[r2SCAN+rVV10] half-Heusler HfCoSb: volume of the conventional unit cell = 217.0 Å³, number of formula units Z = 4